First-principles data

| crystal | symmetry | system | functional | entropy at 298.15 K [J/(mol K)] |
|---|---|---|---|---|
| sodium aluminum silicide (NaAlSi) | P4/nmm | at 6 GPa | PET-OMAD-S (machine-learned potential) | 74.34 |